DFT results

| crystal | space group | system | method | remark | defect formation energy at mid-gap [eV] |
|---|---|---|---|---|---|
| orthorhombic MgSiAsP | I2_12_12_1 | antisite phosphorus on the arsenic sublattice, at the chemical potential limit most favorable to the defect | r²SCAN with HSE06 band edges | - | -0.01 |
| ZrO2 | Pca21 | B on Zr's site, in the growth that favours it most | r²SCAN with HSE06 band edges | - | 1.55 |
| hexagonal cadmium telluride (CdTe) | P6_422 | tellurium monovacancy, at the chemical potential limit most favorable to the defect | r²SCAN+rVV10 with HSE06 band edges | further charges may be stable | 0.87 |
| tetragonal ZnBeGe2N4 | I-4 | aluminum dopant on a beryllium site, equilibrated with the crystal's decomposition phases | r²SCAN with HSE06 band edges | - | 0.13 |
| Zn2BeO3 | Imm2 | interstitial H, in the growth that favours it most | r²SCAN with HSE06 band edges | - | 0.44 |
| 3R-tungsten disulfide | R3m | molybdenum dopant on a tungsten site, at the chemical potential limit most favorable to the defect | r²SCAN+rVV10 with HSE06 band edges | further charges may be stable | -0.04 |
| monoclinic Cu2MgSiTe3S | Cm | hydrogen in an interstitial position, at the chemical potential limit most favorable to the defect | r²SCAN+rVV10 with HSE06 band edges | - | 1.23 |
| zincblende beryllium sulfide | F-43m | aluminum dopant on a beryllium site, at the chemical potential limit most favorable to the defect | r²SCAN with HSE06 band edges | - | -0.01 |
| Bi2MgO4 | C2/m | interstitial Bi, in the growth that favours it most | r²SCAN with HSE06 band edges | - | 1.71 |
| rhombohedral ordered PbZr0.5Ti0.5O3 | R3m | fluorine dopant on an oxygen site, Wyckoff position 9b at (0.17, 0.83, 0.29), most favourable chemical potential limit for the defect | r²SCAN with HSE06 band edges | further charges may be stable | -0.06 |
| α-gallium oxide | R-3c | sulfur dopant on an oxygen site, at the chemical potential limit most favorable to the defect | r²SCAN with HSE06 band edges | further charges may be stable | 2.71 |
| KSi2P3 | C2/c | P vacancy, site 8f at 0.15 0.32 0.82, in the growth that favours it most | r²SCAN with HSE06 band edges | - | 1.94 |
| rhombohedral double perovskite Ba2BiSbO6 | - | bismuth monovacancy, at the chemical potential limit most favorable to the defect | r²SCAN with HSE06 band edges | further charges may be stable | -0.49 |
| ReO3-type uranium trioxide | - | oxygen self-interstitial, equilibrated with the crystal's decomposition phases | r²SCAN with HSE06 band edges | The perfect crystal gains by a distortion that a defect or a carrier set off in another calculation, so it is probably unstable at 0 K, and these numbers are for the undistorted form | 1.48 |
| triclinic RuMo2Se4 | P-1 | oxygen dopant on a selenium site, 2i, frac. coords. 0.28 0.79 0.78, growth conditions minimizing the defect's E_form | r²SCAN with HSE06 band edges | - | 1.06 |
| barylite-1O (BaBe2Si2O7) | - | nickel dopant on a beryllium site, at the chemical potential limit most favorable to the defect | r²SCAN with HSE06 band edges | - | 1.09 |
| monoclinic CaBi2O4 | C2/c | antisite bismuth on the calcium sublattice, at (0.21, 0.21, 0.34), Wyckoff 8f, defect E_form minimized over allowed chemical potentials | r²SCAN with HSE06 band edges | further charges may be stable | -0.48 |
| akimotoite (magnesium metasilicate) | R-3 | oxygen monovacancy, at the chemical potential limit most favorable to the defect | r²SCAN with HSE06 band edges | - | 2.34 |
| monoclinic Cu2ZnGeTe3S | Cm | magnesium dopant on a copper site, at the chemical potential limit most favorable to the defect | r²SCAN+rVV10 with HSE06 band edges | - | 0.93 |
| CsNb4Br11 | Pmma | Te on Br's site, site 4j at 0.09 0.5 0.22, in the growth that favours it most | r²SCAN+rVV10 with HSE06 band edges | - | 0.13 |
| BaBiBS4 | C2/m | Bi on Ba's site, in the growth that favours it most | r²SCAN with HSE06 band edges | further charges may be stable; From another starting structure this defect rearranged the whole cell, so a lower form exists, its energies are upper limits, and its levels may be wrong | 0.06 |
| monoclinic PdGeO4 | C2/m | hydrogen in an interstitial position, equilibrated with the crystal's decomposition phases | r²SCAN+rVV10 with HSE06 band edges | further charges may be stable | -0.09 |
| trigonal magnesium bismuthide | - | oxygen dopant on a bismuth site, at the chemical potential limit most favorable to the defect | r²SCAN+rVV10 with HSE06 band edges | - | 1.66 |
| In2Te3 | I41md | Te vacancy, site 8b at 0 0.24 0.23, in the growth that favours it most | r²SCAN+rVV10 with HSE06 band edges | - | 1.54 |
| tetragonal AgCd2AlTe4 | I-42m | chromium dopant on an aluminum site, at the chemical potential limit most favorable to the defect | r²SCAN+rVV10 with HSE06 band edges | - | 1.18 |
| orthorhombic SbAsSe3 | Pnma | selenium monovacancy, Wyckoff position 4c at (0.5, 0.25, 0.12), growth conditions giving the defect its lowest formation energy | r²SCAN+rVV10 with HSE06 band edges | - | 0.79 |
| tetragonal ordered Mg0.2Cd0.8Te | I-4m2 | magnesium monovacancy, at the chemical potential limit most favorable to the defect | r²SCAN+rVV10 with HSE06 band edges | further charges may be stable | 1.30 |
| cubic Cd3BeS4 | P-43m | indium dopant on a cadmium site, at the chemical potential limit most favorable to the defect | r²SCAN with HSE06 band edges | further charges may be stable | -0.43 |
| BeSiAsP | I212121 | As vacancy, in the growth that favours it most | r²SCAN with HSE06 band edges | - | 2.50 |
| Hg2CdZnS4 | I-42m | Cd vacancy, in the growth that favours it most | r²SCAN with HSE06 band edges | - | 1.83 |
| monoclinic InAl2Sb3 | Cc | oxygen dopant on an antimony site, 4a site, fractional coordinates 0.13, 0.09, 0.39, growth limit where the defect forms most readily | r²SCAN+rVV10 with HSE06 band edges | further charges may be stable | 2.56 |
| monoclinic ordered Cd0.5Zn0.5Se | Cm | antisite cadmium on the zinc sublattice, 2a site, fractional coordinates 0.75, 0, 0.24, growth limit where the defect forms most readily | r²SCAN+rVV10 with HSE06 band edges | - | 0.05 |